Computed values

1. monoclinic NbBi3La12O28 in P2/m, without spin polarization: r2SCANh volume 16 Å³ per atom
2. tetragonal Ca5TeSe4 in I4/m: r2SCAN+rVV10 (remark: without LO-TO splitting) maximum zone-center phonon frequency (no LO-TO splitting) 240 cm^-1
3. Al0.5625Ga0.4375N/GaN on GaN(0001): HSE06 with spin–orbit coupling (remark: this method failed a lab check: barrier for holes) valence band offset of Al0.5625Ga0.4375N with respect to GaN -0.347 eV
4. rhombohedral SnMgPb3Se5 in R3m: PET-OMat-S (machine-learned potential) volume 28 Å³ per atom
5. rhombohedral Cr3NiS6 in R-3: r²SCAN mean Ni on-site force constant 66 N/m, mean Cr on-site force constant 155 N/m, mean S on-site force constant 136 N/m
6. orthorhombic CaAlO4B in Ccc2, substitutional magnesium impurity at the aluminum site: r2SCAN with HSE06 band edges (remark: further charges may be stable) E_ZPL (electron capture, initial charge 0) 4.21 eV, reorganization energy for electron capture by the q = 0 defect 1.32 eV, average phonon energy for electron capture in charge state 0 74 meV, lower-bound estimate of the Huang–Rhys parameter S for electron trapping in charge state 0 17.9, classical activation energy for non-radiative electron capture by a centre of charge 0 1.58 eV, PL peak position for radiative electron capture by the 0 charge state 2.89 eV
7. monoclinic Dy3Si2O6Cl5 in C2/m: r²SCAN electron effective mass along the b axis 0.66 m0, effective mass of electrons along the crystallographic a axis 4.4 m0, effective mass of electrons along the ab-plane normal 12 m0
8. Sc3Au4 in I4/mmm: r²SCAN volume 19 Å³ per atom